DFT results

With r2SCAN+rVV10, we obtain for Y$_{2}$PdTe in R3m, No. 160 a volume of the unit cell (hexagonal axes, 12 atoms) of 324.2 Å³ and a volume per atom of 27.02 Å³. Calculations on cubic lithium sulfide with GGA-PBEsol yield a volume of the unit cell (12 atoms) of 180.8 Å³ and a volume per atom of 15.07 Å³. Calculations on B2AlP2As in P3m1 with MACE-MPA-0 (machine-learned potential) (remark: doubtful: it relaxed to a cell whose proportions differ from the given one's by over 8%) yield a volume of the unit cell (Z = 1) of 87.35 Å³ and a volume per atom of 14.56 Å³. With r²SCAN, we obtain for Y$_{2}$Ir$_{3}$CuSi$_{4}$ in P$\bar{4}$m2, No. 115 a volume of the unit cell (Z = 1) of 165.1 Å³. With r²SCAN, we obtain for CdTlSbTe in R3m, No. 160 a volume of the unit cell (hexagonal axes) of 438.5 Å³ and a number of atoms in the cell of 12. With r²SCAN, we obtain for TlRu$_{2}$O$_{4}$(PO$_{4}$) in C2, No. 5 a volume of the unit cell (Z = 6) of 968.4 Å³. With vdW-DF-cx, we obtain for In$_{2}$MoS$_{2}$ in P6$_{3}$/mmc, No. 194 a volume of the unit cell (10 atoms) of 214.6 Å³ and a volume per atom of 21.46 Å³. Calculations on TiHfCN in C2/m with GGA-PBEsol yield a volume of the unit cell (Z = 4) of 171.8 Å³. With r2SCAN+D4, we obtain for HfAsNBr2 in P21/m a volume of the unit cell of 246.6 Å³ and a number of atoms in the cell of 10. Calculations on NiPbF$_{6}$ in R$\bar{3}$, No. 148 with r²SCAN yield a volume of the unit cell (hexagonal axes) of 320.4 Å³ and a number of formula units Z of 3. Calculations on Zr$_{4}$PtCu in I422, No. 97 with GGA-PBEsol yield a volume of the unit cell of 227.9 Å³ and a number of atoms in the cell of 12. With LAK, we obtain for Ba2SnO2S2 in P21/m a volume of the unit cell (Z = 2) of 343.1 Å³. Calculations on Ca$_{2}$SnTe$_{3}$ in C2/m, No. 12 with optPBE-vdW yield a volume of the unit cell of 400.5 Å³ and a number of formula units Z of 2. With r²SCAN, we obtain for LaFeSi in P4/nmm, No. 129 a volume of the unit cell of 124.0 Å³, a number of formula units Z of 2 and a volume per atom of 20.66 Å³. Calculations on WMo3S8 in R3m with HSE06+D3 yield a volume of the unit cell (hexagonal axes) of 598.7 Å³ and a number of atoms in the cell of 36. With PET-OMAD-S+D3(BJ) (machine-learned potential), we obtain for ordered In$_{0.5}$AlGa$_{0.5}$Se$_{3}$ in Cm, No. 8 a volume of the unit cell (20 atoms) of 452.8 Å³ and a volume per atom of 22.64 Å³. With r²SCAN, we obtain for InGaN$_{2}$ in R$\bar{3}$m, No. 166 a volume of the unit cell (hexagonal axes) of 132.4 Å³, a number of formula units Z of 3 and a volume per atom of 11.03 Å³. With r²SCAN, we obtain for La$_{2}$HfO$_{4}$ in Cm, No. 8 a volume of the unit cell (112 atoms) of 1948 Å³ and a volume per atom of 17.39 Å³. With r2SCAN+rVV10, we obtain for PHSeS in P1, No. 1 a volume of the unit cell of 78.12 Å³ and a number of formula units Z of 1. Calculations on In$_{4}$Sn in I4/m, No. 87 with GGA-PBEsol yield a volume of the unit cell (Z = 2) of 257.9 Å³ and a volume per atom of 25.79 Å³. Calculations on KNa$_{2}$CuO$_{2}$ in I4mm, No. 107 with r2SCAN+rVV10 yield a volume of the unit cell (Z = 2) of 197.9 Å³. Calculations on ScCoAl in Cmcm, No. 63 with GGA-PBE yield a volume of the unit cell of 369.1 Å³, a number of formula units Z of 8 and a volume per atom of 15.38 Å³. Calculations on DyCuO$_{2}$ in R$\bar{3}$m, No. 166 with HSE yield a volume of the unit cell (hexagonal axes, 12 atoms) of 184.4 Å³. Calculations on Ca2Nb2O7 in Pna21 with r²SCAN yield a volume of the unit cell of 572.0 Å³, a number of atoms in the cell of 44 and a volume per atom of 13.00 Å³. Calculations on CrZr$_{2}$NbN$_{4}$ in C2/m, No. 12 with GGA-PBEsol yield a volume of the unit cell of 170.3 Å³ and a number of formula units Z of 2. With r²SCAN, we obtain for SrCu2SiP3 in P42/mmc a volume of the unit cell of 264.2 Å³ and a number of formula units Z of 2. Calculations on ordered inverse spinel magnesium indium oxide in P4$_{1}$22, No. 91 with HSEsol yield a volume of the unit cell (Z = 4) of 341.0 Å³. Calculations on Cu6SnSb in Fm-3m with PET-OMat-S (machine-learned potential) yield a volume of the unit cell of 470.0 Å³ and a number of formula units Z of 4. With PET-MAD-S 1.6 (machine-learned potential), we obtain for NbVRu$_{2}$ in P4/mmm, No. 123 a volume of the unit cell (4 atoms) of 58.87 Å³. Calculations on V$_{5}$Zn in Cmmm, No. 65 with PET-OMAD-S (machine-learned potential) yield a volume of the unit cell of 155.7 Å³, a number of atoms in the cell of 12 and a volume per atom of 12.98 Å³. With GGA-PBEsol, we obtain for Rb$_{2}$Ca$_{2}$Cl$_{5}$Br in Cmmm, No. 65 a volume of the unit cell of 622.3 Å³ and a number of formula units Z of 2. Calculations on Ca$_{5}$Pd$_{6}$P$_{6}$ in Pmma, No. 51 with r²SCAN yield a volume of the unit cell of 640.2 Å³ and a number of formula units Z of 2.